[PBEsol+DMFT] FeSi3Zr2 (P6_3/mmc): γ = 11.820 mJ/(mol K²)
[DFT-r2SCAN] NiAs-type chromium(II) selenide (CrSe): E_hull = 38 meV per atom, E_coh = 3.69 eV atom⁻¹, DOS at the Fermi level = 0.32 per eV per atom, Sommerfeld parameter γ from the bare DOS at EF = 1.50 mJ/(mol K²), density ρ = 5.65 g cm⁻³; vs lab value: density = 6.1 g/cm³
[DFT-r2SCAN] EuHfRh2 (P4/mmm): E_hull = 0.0 meV per atom, E_coh = 5.60 eV atom⁻¹, DOS at the Fermi level = 0.56 per eV per atom, Sommerfeld parameter γ from the bare DOS at EF = 5.28 mJ/(mol K²), density ρ = 11.54 g cm⁻³, E_form (SOC) = -0.756 eV atom⁻¹
[PBEsol+DMFT] Mo2O3 (molybdenum(III) oxide) (R-3c), under uniaxial strain of -1% in the [11-20] direction: γ = 1.015 mJ/(mol K²)
[harmonic phonons (r2SCAN, with PBEsol's Born charges)] Na2HgF6 (Pnnm): vibrational entropy S_vib at 298 K (r2SCAN) = 270.0 J/(mol K), CV(298 K) from r2SCAN harmonic phonons = 199.8 J/(mol K), maximum Γ-point phonon frequency ω_max (r²SCAN, no non-analytic term correction) = 483 cm^-1, r²SCAN minimum phonon frequency (negative if imaginary, otherwise set to 0) = 0 cm^-1, lowest zone-centre optical mode frequency calculated with r2SCAN (negative if imaginary) = 44 cm^-1, phonon DOS centroid (r2SCAN) = 222 cm^-1
[r2SCAN+rVV10] amorphous Sc50Y50 oxide (remark: a learned potential made the glass): S_vib(300 K) = 2.36 k_B per atom, zero point energy EZP = 63.5 meV per atom
[DFT-r2SCAN] PdSn2 with 2/16 substitution of Sn atoms by Al: relative volume of formation = -5.98 %, ΔHf = -0.4397 eV/atom, formation energy relative to competing phases = 0.0306 eV/atom
[PBEsol+DMFT] B3Rh2 (P6_3/mmc): γ = 5.165 mJ/(mol K²)
[DFT-r2SCAN] Mo3NbV (Cmcm): E_hull = 33 meV per atom, E_coh = 5.70 eV atom⁻¹, DOS at the Fermi level = 0.57 per eV per atom, Sommerfeld parameter γ from the bare DOS at EF = 6.65 mJ/(mol K²), density ρ = 9.24 g cm⁻³
[DFT-PBEsol] Al2MgSe4 (I-42m): lowest optical-branch frequency at the BZ center (negative for an imaginary mode) = 85.18 cm^-1, average linear CTE at 300 K = 7.336 ×10⁻⁶ K⁻¹, Grüneisen coefficient at a temperature of 300 K = 0.542, constant-pressure heat capacity at 300 K = 159.18 J/(mol K), entropy S at T = 298.15 K = 225.61 J/(mol K)
[DFT-r2SCAN] hcp cobalt (Co): mass-specific heat capacity at 300 K = 0.418 kJ/(kg K), electronic part of the specific heat = 0.6 J/(mol K)
[DFT-r2SCAN] Y2ZrO5 (Pnma): isochoric molar heat capacity at 50 K = 16.0 J/(mol K), isochoric molar heat capacity at 100 K = 57.6 J/(mol K), isochoric molar heat capacity at 200 K = 124.0 J/(mol K), isochoric molar heat capacity at 298 K = 156.8 J/(mol K), isochoric molar heat capacity at 600 K = 187.2 J/(mol K), isochoric molar heat capacity at 1000 K = 194.4 J/(mol K)
[DFT-r2SCAN] AuRhTaTi (P4mm): E_hull = 73 meV per atom, E_coh = 5.85 eV atom⁻¹, DOS at the Fermi level = 0.48 per eV per atom, Sommerfeld parameter γ from the bare DOS at EF = 4.56 mJ/(mol K²), density ρ = 13.45 g cm⁻³, E_form (SOC) = -0.497 eV atom⁻¹
[DFT-r2SCAN] CaMg7Ni5 (Imm2): E_hull = 72 meV per atom, E_coh = 2.94 eV atom⁻¹, DOS at the Fermi level = 0.50 per eV per atom, Sommerfeld parameter γ from the bare DOS at EF = 15.5 mJ/(mol K²), density ρ = 3.89 g cm⁻³
[DFT-r2SCAN] Fe4IrMnSi2 (P-4m2): E_hull = 100 meV per atom, E_coh = 5.07 eV atom⁻¹, DOS at the Fermi level = 0.46 per eV per atom, Sommerfeld parameter γ from the bare DOS at EF = 8.72 mJ/(mol K²), density ρ = 9.24 g cm⁻³, E_form (SOC) = -0.278 eV atom⁻¹
[DFT-r2SCAN] AgRh2Y6 (Immm): E_hull = 29 meV per atom, E_coh = 4.77 eV atom⁻¹, DOS at the Fermi level = 0.95 per eV per atom, Sommerfeld parameter γ from the bare DOS at EF = 20.25 mJ/(mol K²), density ρ = 6.07 g cm⁻³
[DFT-r2SCAN] Al2Ga3Y2 (Cmcm): E_hull = 74 meV per atom, E_coh = 3.98 eV atom⁻¹, DOS at the Fermi level = 0.54 per eV per atom, Sommerfeld parameter γ from the bare DOS at EF = 8.89 mJ/(mol K²), density ρ = 5.22 g cm⁻³
[DFT-r2SCAN] IrZn13 (C2/m): E_hull = 0.0 meV per atom, E_coh = 2.00 eV atom⁻¹, DOS at the Fermi level = 0.20 per eV per atom, Sommerfeld parameter γ from the bare DOS at EF = 6.6 mJ/(mol K²), density ρ = 8.63 g cm⁻³, E_form (SOC) = -0.120 eV atom⁻¹
[DFT-r2SCAN] ZrVGe (I4/mmm): phonon entropy at 50 K = 4.2 J/(mol K), phonon entropy at 100 K = 21.9 J/(mol K), phonon entropy at 200 K = 58.5 J/(mol K), phonon entropy at 298 K = 84.9 J/(mol K), phonon entropy at 600 K = 135.0 J/(mol K), phonon entropy at 1000 K = 172.5 J/(mol K)
[PBEsol+DMFT] Heusler Co2GeTi(110) surface, d_slab = 8.2 Å: γ = 13.432 mJ/(mol K²)
[r2SCAN+rVV10] C12Li (P6/mmm): E_hull = 0.0 meV per atom, E_coh = 7.26 eV atom⁻¹, DOS at the Fermi level = 0.13 per eV per atom, Sommerfeld parameter γ from the bare DOS at EF = 3.9 mJ/(mol K²), density ρ = 2.28 g cm⁻³; vs lab value: Sommerfeld coefficient = 5.27 mJ/(mol K²) (low-temperature specific heat)
[r2SCAN+rVV10] a-BN:H (45 at.% B, 45 at.% N and 10 at.% H, mass density 2.559 g cm⁻³) (remark: a learned potential made the glass): S_vib(300 K) = 0.735 k_B per atom, zero point energy EZP = 164 meV per atom
[DFT-r2SCAN] AgIn with 5/10 substitution of In atoms by Al (remark: it fails the test of stability): relative volume of formation = -3.12 %, ΔHf = 0.0179 eV/atom, formation energy relative to competing phases = 0.059 eV/atom
[DFT-r2SCAN] Ba2MgSn3Zn4 (P-4m2): E_hull = 53 meV per atom, E_coh = 2.58 eV atom⁻¹, DOS at the Fermi level = 0.33 per eV per atom, Sommerfeld parameter γ from the bare DOS at EF = 7.8 mJ/(mol K²), density ρ = 6.03 g cm⁻³, E_form (SOC) = -0.434 eV atom⁻¹
[a learned potential, quasi-harmonic to first order, at constant pressure, on a structure that the potential relaxed and DFT didn't] Ba2MgWO6 (barium magnesium tungstate) (Fm-3m): heat capacity at constant pressure at 300 K by a learned potential = 201 J/(mol K)
[r2SCAN+U] Co9Cu3O16 (R3m): E_hull = 22 meV per atom, DOS at the Fermi level = 0.16 per eV per atom, Sommerfeld parameter γ from the bare DOS at EF = 10.6 mJ/(mol K²), density ρ = 6.13 g cm⁻³
[DFT-r2SCAN] O5SbV (C2/c): isochoric molar heat capacity at 50 K = 18.9 J/(mol K), isochoric molar heat capacity at 100 K = 51.1 J/(mol K), isochoric molar heat capacity at 200 K = 98.0 J/(mol K), isochoric molar heat capacity at 298 K = 124.6 J/(mol K), isochoric molar heat capacity at 600 K = 156.8 J/(mol K), isochoric molar heat capacity at 1000 K = 167.3 J/(mol K)
[DFT-r2SCAN] OSc3Sn (P4/mbm): isochoric molar heat capacity at 50 K = 24.0 J/(mol K), isochoric molar heat capacity at 100 K = 63.5 J/(mol K), isochoric molar heat capacity at 200 K = 100.5 J/(mol K), isochoric molar heat capacity at 298 K = 112.5 J/(mol K), isochoric molar heat capacity at 600 K = 121.5 J/(mol K), isochoric molar heat capacity at 1000 K = 123.5 J/(mol K)
[r2SCAN+rVV10] a-Ti22.7Zr10.7O66.7 (remark: a learned potential made the glass): S_vib(300 K) = 2.09 k_B per atom, zero point energy EZP = 73.1 meV per atom
[DFT-r2SCAN] LaZnSi (P-6m2): E_hull = 0.0 meV per atom, E_coh = 4.08 eV atom⁻¹, DOS at the Fermi level = 0.61 per eV per atom, Sommerfeld parameter γ from the bare DOS at EF = 4.29 mJ/(mol K²), density ρ = 5.69 g cm⁻³
[DFT-r2SCAN] Hf6N (P-31m): E_hull = 11 meV per atom, E_coh = 6.74 eV atom⁻¹, DOS at the Fermi level = 0.66 per eV per atom, Sommerfeld parameter γ from the bare DOS at EF = 10.92 mJ/(mol K²), density ρ = 13.1 g cm⁻³, E_form (SOC) = -0.602 eV atom⁻¹
[PBEsol+DMFT] CoIrZnZr(110) surface (F-43m), d_slab = 4.3 Å: γ = 10.400 mJ/(mol K²)